Calculated properties

We ran GGA-PBEsol on MgZn5O6 (P-3m1) and found that its calculated E_g (direct) is 1.276 eV.
When O₆PbSSr (P312) (on the lattice of CaPbSO6) is calculated with GLLB-SC, the calculated E_g (direct) is 3.655 eV.
We ran HISS on uranium bismuth oxide (UBi₂O₆) (P3̄m1) (+1% biaxial strain in the (0001) plane) and found that its calculated E_g (direct) is 3.775 eV and its hole eff. mass (directional harmonic avg.) is 1.321 m_0.
When HfO₆SiSn₂ (R3) is calculated with r²SCAN+rVV10, the calculated E_g (direct) is 3.523 eV.